According to r2SCAN, YAgAl4Ge2 in R-3m, no. 166 has a bulk modulus of 85 GPa.